DFT results

When Li2Mn2Ge2O7 (space group Ama2, orthorhombic) is calculated with PBE+U, the unit cell volume (52 atoms) is 761.3 Å³.